First-principles data

compound & symmetry & theory & remark & magnetic moment [μB/atom] \\
\hline
Bi2RuO7 & P1 & r²SCAN+rVV10 & - & 0.0 \\
Tb2FeCoSi2 & Pmn21 & r²SCAN & 4f moments left out & 0.0 \\
Na2AgUCl8 & P2/m & r²SCAN+U & - & 0.0 \\
HfCr6Ge6 & Amm2 & r²SCAN & - & 0.0 \\
LiMnPO5 & P-1 & GGA-PBEsol & - & 0.0 \\
Zr2TiPd2In3 & Amm2 & optB86b-vdW & - & 0.0 \\
AgCrPuO6 & P-31c & r²SCAN+U & - & 0.3 \\
VO(SO4) & P21/c & r²SCAN & - & 0.1 \\
BaNiZnF6 & P312 & WC & - & 0.2 \\
LiHf4TiCo5Sb4Te2 & P3m1 & r²SCAN & - & 0.0 \\
TlNiInI6 & P-1 & r²SCAN+U+rVV10 & the magnetic order is undecided & 0.2 \\
Zr2Co21B6 & Fm-3m & r²SCAN & - & 0.9 \\